## Ti$_{2}$Pt$_{2}$TlSb in I$\bar{4}$2d, tetragonal
PBEsol results
volume of the conventional unit cell (24 atoms): 473.2 Å³